DFT results

According to r²SCAN, trigonal RbGeIO6 (P312) has a stiffness coefficient c11 of 188 GPa, a stiffness coefficient c12 of 82.2 GPa, a stiffness coefficient c13 of 19.3 GPa, a stiffness coefficient c33 of 60.2 GPa, a stiffness coefficient c44 of 15.7 GPa and a stiffness coefficient c15 of -6.5 GPa.